Computed values

crystal	symmetry	case	method	result
Zr3Ti2Ga3	P63/mcm	-	r2SCAN	percent change of axes for 1 percent of volume (a) 0.30; percent change of axes for 1 percent of volume (c) 0.40
NiAuBi3	P21/m	-	r2SCAN	volume 25.0 Å³/atom
LaAgSbF	P4/nmm	-	HSE06	calculated least direct gap 0.26 eV; calculated band gap with spin-orbit coupling 0.00 eV
L21 Ni2HfAl	-	-	r2SCAN	interband ε2 (0.5 eV) 39; interband ε2 (0.75 eV) 52; interband ε2 (1 eV) 27; interband ε2 (1.25 eV) 13; interband ε2 (1.5 eV) 9.7; interband ε2 (2 eV) 9.4
CoNi2Ga	P4/mmm	-2% uniaxial strain along [001]	r2SCAN	lowest optical phonon at the zone centre (negative if imaginary) 180.6 cm⁻¹
FeSiB	C2/m	-	r2SCAN	states at the Fermi level 0.092 per eV per atom
CuSn2SeS3	R-3m	-	r2SCAN	field gradient Vzz (Cu) 2.57 ×10²¹ V/m²; field gradient's asymmetry (Cu) 0.00; quadrupole coupling size (Cu) 13.7 MHz; highest NQR line (Cu) 6.84 MHz; field gradient Vzz (Se) 3.52 ×10²¹ V/m²; field gradient's asymmetry (Se) 0.00
Al3.5B0.5C3	R-3m	configurationally random alloy	HSE06	calculated band gap with spin-orbit coupling 2.16 eV
Ca3Pd2In3	P-62m	-	r2SCAN	interband ε2 (0.5 eV) 138; interband ε2 (0.75 eV) 60; interband ε2 (1 eV) 31; interband ε2 (1.25 eV) 22; interband ε2 (1.5 eV) 12; interband ε2 (2 eV) 12
TaNb2Ru3	Pmma	-	r2SCAN	shear modulus 91 GPa; Young's modulus 243 GPa
SrNi2Sb2	I4/mmm	(001) facet, terminated by a half-occupied layer of Sr, with Sb beneath	r2SCAN	surface energy 0.72 J/m2
MgCdTe2	P3m1	-	r2SCAN with spin–orbit coupling	undoped carriers of each sign (900 K) 8.3e+14 per cm³